Calculated properties

When Ge4SnSSe4 (R3m) (+2.25% uniaxial strain parallel to [1-100]) is calculated with r²SCAN, the lattice constant c is 53.34 Å, the density is 5.194 g/cm³, the mean distance to the nearest neighbour is 2.632 Å, the shortest distance from Se to its first shell of neighbours is 2.620 Å, the longest distance from Se to its first shell of neighbours is 3.185 Å and the mean transverse strain is -1.049 %.
When Hf3Zr2Hg2C2N2 (R-3m) is calculated with r²SCAN, the formation energy is -1.17 eV per atom.
When AgOs2F12 (P-1) is calculated with r2SCAN+rVV10, the mean Bader basin volume (Ag) is 16.6 Å³, the mean Bader basin volume (Os) is 10.1 Å³ and the mean Bader basin volume (F) is 14.1 Å³.
When the (001) surface of Mn2Ga3 (I4/mmm) is calculated with r²SCAN, the work function is 4.76 eV.
We ran GGA-PBEsol on a neutral calcium vacancy defect (next to 2 Ag, 6 Ca and 6 Pd) in Ca6Pd5Ag (Cmmm) (cell size N_atoms = 36) and found that its density of states within about 0.4 eV of the Fermi level is 0.380 states/eV per atom.
We ran r²SCAN on α-BiFeO3 (+2% biaxial strain in (11-20), no Poisson relaxation) and found that its largest spin moment on one atom is 3.892 μB, its energy relative to the unstrained cell is 6.581 meV/atom and its mean in-plane stress, positive in tension is 3.941 GPa. Measurements on unstrained BiFeO3 (R3c) find an ordered moment of 3.75 μB (for Fe).
When a (12-30)-oriented Gd3MnAlS7 surface (P6_3) (top layer 2 S, then S, from the bulk band edges) is calculated with HSE, the surface electron affinity is 3.78 eV.
When HgWCl4 (P-1) is calculated with r2SCAN+U+rVV10 shifted to the HSE06 gap, the calculated onset above band gap is 0.05 eV, the onset of direct absorption at 10 per μm is 2.48 eV, the direct absorption at 589 nm is 0.00 per μm and the efficiency of an ideal solar cell 0.5 μm thick by direct absorption is 15.7 %.